Calculated properties

alpha-SnCsI3
functional: DFT-PBEsol
unit-cell volume: 233.6 Å³
number of formula units Z: 1

AlZn3Ni4 [No. 139]
functional: vdW-DF3-opt2
unit-cell volume (Z = 2): 187.0 Å³

YLa3Ge2 [No. 71]
functional: DFT-r2SCAN
unit-cell volume (Z = 2): 355.4 Å³

AlTa4Ge [No. 97]
functional: DFT-r2SCAN
unit-cell volume: 202.1 Å³
number of atoms in the cell: 12